LaYPd4In2 [P-6m2] by r2SCAN => energy above the ground-state hull 3 meV per atom, cohesive energy E_c 4.52 eV atom⁻¹, electronic density of states at the Fermi level N(E_F) 0.52 per eV per atom, bare electronic specific heat coefficient γ 9.76 mJ/(mol K²), density 8.68 g/cm³
Sr2Mg5Ga3 [Cmc21] by r2SCAN => energy above the ground-state hull 42 meV per atom, cohesive energy E_c 2.34 eV atom⁻¹, electronic density of states at the Fermi level N(E_F) 0.41 per eV per atom, bare electronic specific heat coefficient γ 9.7 mJ/(mol K²), density 3.42 g/cm³
ScPt2Si [Cmcm] by r2SCAN => energy above the ground-state hull 0.0 meV per atom, cohesive energy E_c 6.23 eV atom⁻¹, electronic density of states at the Fermi level N(E_F) 0.25 per eV per atom, bare electronic specific heat coefficient γ 2.32 mJ/(mol K²), density 12.11 g/cm³, spin-orbit-corrected formation energy per atom -1.192 eV atom⁻¹
Cu2NiSiS4 [Fmm2] by r2SCAN => energy above the ground-state hull 11 meV per atom, cohesive energy E_c 4.15 eV atom⁻¹, electronic density of states at the Fermi level N(E_F) 0.19 per eV per atom, bare electronic specific heat coefficient γ 3.68 mJ/(mol K²), density 4.08 g/cm³
CuPdTe2 [C2/m] by r2SCAN => energy above the ground-state hull 59 meV per atom, cohesive energy E_c 3.32 eV atom⁻¹, electronic density of states at the Fermi level N(E_F) 0.45 per eV per atom, bare electronic specific heat coefficient γ 4.20 mJ/(mol K²), density 7.78 g/cm³, spin-orbit-corrected formation energy per atom -0.185 eV atom⁻¹
BaSrMg2Sn2 [P-3m1] by r2SCAN => energy above the ground-state hull 57 meV per atom, cohesive energy E_c 2.92 eV atom⁻¹, electronic density of states at the Fermi level N(E_F) 0.10 per eV per atom, bare electronic specific heat coefficient γ 1.38 mJ/(mol K²), density 4.39 g/cm³, spin-orbit-corrected formation energy per atom -0.628 eV atom⁻¹
Cr2Mn4Zn3C3 [C2/c] by r2SCAN => energy above the ground-state hull 45 meV per atom, cohesive energy E_c 3.97 eV atom⁻¹, electronic density of states at the Fermi level N(E_F) 0.25 per eV per atom, bare electronic specific heat coefficient γ 7.1 mJ/(mol K²), density 6.75 g/cm³
FeZn6 [Fm-3m] by r2SCAN => energy above the ground-state hull 31 meV per atom, cohesive energy E_c 1.91 eV atom⁻¹, electronic density of states at the Fermi level N(E_F) 0.24 per eV per atom, bare electronic specific heat coefficient γ 3.92 mJ/(mol K²), density 7.33 g/cm³
SrYZn2 [P4/mmm] by r2SCAN => energy above the ground-state hull 64 meV per atom, cohesive energy E_c 2.49 eV atom⁻¹, electronic density of states at the Fermi level N(E_F) 0.73 per eV per atom, bare electronic specific heat coefficient γ 6.88 mJ/(mol K²), density 4.98 g/cm³
HgAs2Cl6 [C2/c] by r²SCAN+rVV10 => energy above the ground-state hull 95 meV per atom, cohesive energy E_c 2.38 eV atom⁻¹, electronic density of states at the Fermi level N(E_F) 0.20 per eV per atom, bare electronic specific heat coefficient γ 4.32 mJ/(mol K²), density 3.65 g/cm³, spin-orbit-corrected formation energy per atom -0.737 eV atom⁻¹
Sc6SbSe3 [P21/m] by r2SCAN => energy above the ground-state hull 94 meV per atom, cohesive energy E_c 4.71 eV atom⁻¹, electronic density of states at the Fermi level N(E_F) 0.61 per eV per atom, bare electronic specific heat coefficient γ 14.4 mJ/(mol K²), density 4.66 g/cm³, spin-orbit-corrected formation energy per atom -1.276 eV atom⁻¹
WPd12In3 [P4/mmm] by r2SCAN => energy above the ground-state hull 16 meV per atom, cohesive energy E_c 4.41 eV atom⁻¹, electronic density of states at the Fermi level N(E_F) 0.39 per eV per atom, bare electronic specific heat coefficient γ 14.6 mJ/(mol K²), density 11.94 g/cm³, spin-orbit-corrected formation energy per atom -0.380 eV atom⁻¹
Rh2VGe [Cmcm] by r2SCAN => energy above the ground-state hull 31 meV per atom, cohesive energy E_c 5.36 eV atom⁻¹, electronic density of states at the Fermi level N(E_F) 0.62 per eV per atom, bare electronic specific heat coefficient γ 5.88 mJ/(mol K²), density 9.75 g/cm³
Ta2FeSi2 [C2/m] by r2SCAN => energy above the ground-state hull 56 meV per atom, cohesive energy E_c 6.48 eV atom⁻¹, electronic density of states at the Fermi level N(E_F) 0.43 per eV per atom, bare electronic specific heat coefficient γ 5.05 mJ/(mol K²), density 11.23 g/cm³, spin-orbit-corrected formation energy per atom -0.496 eV atom⁻¹
CaMg14Bi [Amm2] by r2SCAN => energy above the ground-state hull 99 meV per atom, cohesive energy E_c 1.81 eV atom⁻¹, electronic density of states at the Fermi level N(E_F) 0.38 per eV per atom, bare electronic specific heat coefficient γ 14.4 mJ/(mol K²), density 2.56 g/cm³, spin-orbit-corrected formation energy per atom -0.037 eV atom⁻¹
Ba2RhPd3In4 [P-4m2] by r2SCAN => energy above the ground-state hull 31 meV per atom, cohesive energy E_c 3.77 eV atom⁻¹, electronic density of states at the Fermi level N(E_F) 0.67 per eV per atom, bare electronic specific heat coefficient γ 15.9 mJ/(mol K²), density 7.87 g/cm³
Rb3Y2ThS6 [C2/m] by r²SCAN+rVV10 => energy above the ground-state hull 26 meV per atom, cohesive energy E_c 5.09 eV atom⁻¹, electronic density of states at the Fermi level N(E_F) 0.36 per eV per atom, bare electronic specific heat coefficient γ 10.1 mJ/(mol K²), density 4.34 g/cm³, spin-orbit-corrected formation energy per atom -2.090 eV atom⁻¹
BaAu2In2 [I4/mmm] by r2SCAN => energy above the ground-state hull 10 meV per atom, cohesive energy E_c 3.38 eV atom⁻¹, electronic density of states at the Fermi level N(E_F) 0.60 per eV per atom, bare electronic specific heat coefficient γ 7.10 mJ/(mol K²), density 9.63 g/cm³, spin-orbit-corrected formation energy per atom -0.658 eV atom⁻¹
Cs2LaMg3F12 [R-3m] by r2SCAN => energy above the ground-state hull 62 meV per atom, cohesive energy E_c 4.70 eV atom⁻¹, electronic density of states at the Fermi level N(E_F) 0.50 per eV per atom, bare electronic specific heat coefficient γ 21.4 mJ/(mol K²), density 4.07 g/cm³
La3N2Se [Cmcm] by r2SCAN => energy above the ground-state hull 59 meV per atom, cohesive energy E_c 5.70 eV atom⁻¹, electronic density of states at the Fermi level N(E_F) 0.36 per eV per atom, bare electronic specific heat coefficient γ 5.04 mJ/(mol K²), density 6.35 g/cm³
Nb2RhPd [P4/mmm] by r2SCAN => energy above the ground-state hull 39 meV per atom, cohesive energy E_c 5.98 eV atom⁻¹, electronic density of states at the Fermi level N(E_F) 0.83 per eV per atom, bare electronic specific heat coefficient γ 7.84 mJ/(mol K²), density 10.36 g/cm³
CdNp2F11 [Ibam] by r²SCAN+U => energy above the ground-state hull 70 meV per atom, electronic density of states at the Fermi level N(E_F) 0.36 per eV per atom, bare electronic specific heat coefficient γ 11.8 mJ/(mol K²), density 5.72 g/cm³, DOS(E_F) (with SOC) 0.37 per eV per atom
AgTaS2 [P63/mmc] by r2SCAN => energy above the ground-state hull 18 meV per atom, cohesive energy E_c 5.08 eV atom⁻¹, electronic density of states at the Fermi level N(E_F) 0.14 per eV per atom, bare electronic specific heat coefficient γ 1.28 mJ/(mol K²), density 7.75 g/cm³, spin-orbit-corrected formation energy per atom -0.889 eV atom⁻¹
YFe2Si3 [Cmcm] by r2SCAN => energy above the ground-state hull 61 meV per atom, cohesive energy E_c 5.03 eV atom⁻¹, electronic density of states at the Fermi level N(E_F) 0.48 per eV per atom, bare electronic specific heat coefficient γ 6.78 mJ/(mol K²), density 5.45 g/cm³
Y6CP2 [P2_1/c] by r2SCAN => energy above the ground-state hull 38 meV per atom, cohesive energy E_c 5.28 eV atom⁻¹, electronic density of states at the Fermi level N(E_F) 0.42 per eV per atom, bare electronic specific heat coefficient γ 8.91 mJ/(mol K²), density 4.66 g/cm³
CaNi4Ge [Cmmm] by r2SCAN => energy above the ground-state hull 0.0 meV per atom, cohesive energy E_c 4.40 eV atom⁻¹, electronic density of states at the Fermi level N(E_F) 0.56 per eV per atom, bare electronic specific heat coefficient γ 7.92 mJ/(mol K²), density 6.97 g/cm³
Ti12Al3Si [Pmmm] by r2SCAN => energy above the ground-state hull 72 meV per atom, cohesive energy E_c 4.76 eV atom⁻¹, electronic density of states at the Fermi level N(E_F) 1.02 per eV per atom, bare electronic specific heat coefficient γ 38.4 mJ/(mol K²), density 4.30 g/cm³
AgSn2Bi [Cmcm] by r²SCAN+rVV10 => energy above the ground-state hull 129 meV per atom, cohesive energy E_c 3.03 eV atom⁻¹, electronic density of states at the Fermi level N(E_F) 0.40 per eV per atom, bare electronic specific heat coefficient γ 3.72 mJ/(mol K²), density 9.04 g/cm³, spin-orbit-corrected formation energy per atom 0.120 eV atom⁻¹
HfNb2Ge2 [P4/mbm] by r2SCAN => energy above the ground-state hull 47 meV per atom, cohesive energy E_c 6.01 eV atom⁻¹, electronic density of states at the Fermi level N(E_F) 0.23 per eV per atom, bare electronic specific heat coefficient γ 2.75 mJ/(mol K²), density 9.81 g/cm³, spin-orbit-corrected formation energy per atom -0.619 eV atom⁻¹
Hf4FeSi [P4/mcc] by r2SCAN => energy above the ground-state hull 84 meV per atom, cohesive energy E_c 6.17 eV atom⁻¹, electronic density of states at the Fermi level N(E_F) 0.56 per eV per atom, bare electronic specific heat coefficient γ 7.86 mJ/(mol K²), density 11.97 g/cm³, spin-orbit-corrected formation energy per atom -0.379 eV atom⁻¹
double perovskite La2CuIrO6 [P-1] by r2SCAN => energy above the ground-state hull 22 meV per atom, cohesive energy E_c 5.89 eV atom⁻¹, electronic density of states at the Fermi level N(E_F) 0.19 per eV per atom, bare electronic specific heat coefficient γ 4.5 mJ/(mol K²), density 8.32 g/cm³, spin-orbit-corrected formation energy per atom -2.309 eV atom⁻¹
Sc4Pd7Ga6 [Im-3m] by r2SCAN => energy above the ground-state hull 0.0 meV per atom, cohesive energy E_c 4.48 eV atom⁻¹, electronic density of states at the Fermi level N(E_F) 0.44 per eV per atom, bare electronic specific heat coefficient γ 17.5 mJ/(mol K²), density 7.96 g/cm³